First-principles data

r2SCAN+rVV10 with HSE06 band edges predicts that the oxygen self-interstitial in ilmenite TiSnO₃ (in the growth limit that most favours this defect) (remark: further charges may be stable) has a defect formation energy with EF halfway between the VBM and CBM of 1.73 eV.

r2SCAN+rVV10 with HSE06 band edges predicts that phosphorus-site germanium in AgP₁₅ in #2 (2i site at (0.37, 0.55, 0.63), under the growth conditions most favorable for the defect) has a defect formation energy with EF halfway between the VBM and CBM of 0.41 eV.

r2SCAN with HSE06 band edges predicts that a vacancy on the fluorine sublattice in Sr₆Al₇O₁₆F in #122 (in the growth limit that most favours this defect) (remark: further charges may be stable) has a defect formation energy with EF halfway between the VBM and CBM of -2.30 eV.

r2SCAN with HSE06 band edges gives hydrogen in an interstitial position in Sr₆Y₂Al₄O₁₅ in #5 (in the growth limit that most favours this defect) a defect formation energy with EF halfway between the VBM and CBM of 0.59 eV.

r2SCAN with HSE06 band edges gives oxygen-site sulfur in TeSeO₄ in #9 (4a site (0.5, 0.25, 0.82), most favorable growth conditions for the defect) (remark: further charges may be stable) a defect formation energy with EF halfway between the VBM and CBM of 3.52 eV.

r2SCAN+rVV10 with HSE06 band edges predicts that N on S's site in Mo2SeS3 in P3m1 (site 1b at 1/3 2/3 0.88, in the growth that favours it most) has a defect formation energy with EF halfway between the VBM and CBM of 1.24 eV.

r2SCAN+rVV10 with HSE06 band edges predicts that terbium-site zirconium in CsTbZnSe₃ in #63 (in the growth limit that most favours this defect) has a defect formation energy with EF halfway between the VBM and CBM of 0.04 eV.

r2SCAN+rVV10 with HSE06 band edges predicts that a vacancy on the mercury sublattice in MgHgSn₂P₄ in #82 (in the growth limit that most favours this defect) (remark: further charges may be stable) has a defect formation energy with EF halfway between the VBM and CBM of 2.22 eV.

r2SCAN with HSE06 band edges predicts that an oxygen-on-fluorine antisite in AgSO₃F in #4 (2a site (0.26, 0.12, 0.53), most favorable growth conditions for the defect) (remark: further charges may be stable) has a defect formation energy with EF halfway between the VBM and CBM of -0.24 eV.

r2SCAN with HSE06 band edges predicts that indium-site tin in ordered In₀.₅Ga₁.₅O₃ in #8 (in the growth limit that most favours this defect) (remark: The perfect crystal gains by a distortion that a defect or a carrier set off in another calculation, so it is probably unstable at 0 K, and these numbers are for the undistorted form) has a defect formation energy with EF halfway between the VBM and CBM of -1.57 eV.

r2SCAN with HSE06 band edges predicts that silicon-site phosphorus in β-Ca₂SiO₄ in #14 (in the growth limit that most favours this defect) (remark: further charges may be stable) has a defect formation energy with EF halfway between the VBM and CBM of -0.24 eV.

r2SCAN with HSE06 band edges predicts that calcium-site lithium in CaBi₂Ta₂O₉ in #36 (in the growth limit that most favours this defect) has a defect formation energy with EF halfway between the VBM and CBM of 0.30 eV.

r2SCAN+rVV10 with HSE06 band edges predicts that phosphorus-site sulfur in ordered InAs₀.₂₅P₀.₇₅ in #215 (in the growth limit that most favours this defect) (remark: further charges may be stable) has a defect formation energy with EF halfway between the VBM and CBM of -0.09 eV.

r2SCAN with HSE06 band edges gives Al on Sn's site in Cd2SnSiP4 in I-4 (in the growth that favours it most) a defect formation energy with EF halfway between the VBM and CBM of 0.12 eV.

r2SCAN with HSE06 band edges predicts that sulfur-site fluorine in Sr₂Bi₂O₂S₃ in #12 (4i site at (0.37, 0, 0.29), under the growth conditions most favorable for the defect) (remark: further charges may be stable) has a defect formation energy with EF halfway between the VBM and CBM of 1.16 eV.

r2SCAN with HSE06 band edges gives Sm on Ag's site in AgCuS in Pnma (in the growth that favours it most) (remark: further charges may be stable) a defect formation energy with EF halfway between the VBM and CBM of 3.14 eV.

r2SCAN with HSE06 band edges predicts that an aluminum-on-magnesium antisite in Mg₃Al₁₄O₂₄ in #8 (2a site (0.17, 0, 0.42), most favorable growth conditions for the defect) (remark: further charges may be stable) has a defect formation energy with EF halfway between the VBM and CBM of -1.45 eV.

r2SCAN with HSE06 band edges predicts that Zn vacancy in Zn2TiO4 in P4322 (site 4a at 0 0.24 0, in the growth that favours it most) has a defect formation energy with EF halfway between the VBM and CBM of 1.07 eV.

r2SCAN with HSE06 band edges gives silver-site strontium in AgMnO₄ in #14 (chemical potentials set by the host's decomposition products) a defect formation energy with EF halfway between the VBM and CBM of 0.04 eV.

r2SCAN with HSE06 band edges predicts that a vacancy on the lanthanum sublattice in LaBiCu₂O₂S₂ in #99 (in the growth limit that most favours this defect) (remark: further charges may be stable) has a defect formation energy with EF halfway between the VBM and CBM of 2.03 eV.

r2SCAN with HSE06 band edges gives a selenium-on-sulfur antisite in ordered ZnSe₀.₈S₀.₂ in #160 (in the growth limit that most favours this defect) (remark: Its formation energy is below zero at every Fermi level, so either the crystal takes up this defect in bulk, or a competing phase that would limit it isn't listed) a defect formation energy with EF halfway between the VBM and CBM of -0.14 eV.

r2SCAN with HSE06 band edges gives antimony-site carbon in IrSb₂ in #14 (4e site at (0.16, 0.64, 0.32), most favorable growth conditions for the defect) a defect formation energy with EF halfway between the VBM and CBM of 3.92 eV.

r2SCAN with HSE06 band edges predicts that magnesium-site lithium in Ba₂MgC₆O₆N₆ in #148 (chemical potentials set by the host's decomposition products) (remark: further charges may be stable) has a defect formation energy with EF halfway between the VBM and CBM of 0.82 eV.

r2SCAN+rVV10 with HSE06 band edges predicts that a vacancy on the selenium sublattice in TeSe₅ in #5 (Wyckoff 4c, x = 0.11, y = 0.61, z = 0.34, in the chemical potential limit that most favors the defect) (remark: further charges may be stable) has a defect formation energy with EF halfway between the VBM and CBM of 1.06 eV.

r2SCAN+rVV10 with HSE06 band edges predicts that a vacancy on the indium sublattice in ordered InAs₀.₅P₀.₅ in #115 (in the growth limit that most favours this defect) (remark: further charges may be stable) has a defect formation energy with EF halfway between the VBM and CBM of 2.38 eV.

r2SCAN+rVV10 with HSE06 band edges predicts that a vacancy on the zinc sublattice in ordered ZnTe₀.₅Se₀.₅ in #122 (in the growth limit that most favours this defect) (remark: further charges may be stable) has a defect formation energy with EF halfway between the VBM and CBM of 0.79 eV.

r2SCAN with HSE06 band edges gives sulfur-site chlorine in Ca₃SeS₂ in #164 (in the growth limit that most favours this defect) a defect formation energy with EF halfway between the VBM and CBM of -1.23 eV.

r2SCAN+rVV10 with HSE06 band edges predicts that N on Se's site in Ge2TeSe in Pm (in the growth that favours it most) has a defect formation energy with EF halfway between the VBM and CBM of 1.76 eV.

r2SCAN+rVV10 with HSE06 band edges gives aluminum-site silicon in AgAlTe₂ in #122 (in the growth limit that most favours this defect) (remark: further charges may be stable) a defect formation energy with EF halfway between the VBM and CBM of 0.87 eV.

r2SCAN with HSE06 band edges predicts that arsenic-site tellurium in Hf₂RhIrAs₂ in #6 (Wyckoff position 1b at (0.12, 0.5, 0.88), most favourable chemical potential limit for the defect) has a defect formation energy with EF halfway between the VBM and CBM of 0.26 eV.

r2SCAN with HSE06 band edges predicts that arsenic-site carbon in BaMgAsF in #129 (in the growth limit that most favours this defect) has a defect formation energy with EF halfway between the VBM and CBM of 1.94 eV.

r2SCAN with HSE06 band edges gives the oxygen self-interstitial in Ba₃(PO₄)₂ in #166 (in the growth limit that most favours this defect) a defect formation energy with EF halfway between the VBM and CBM of 2.58 eV.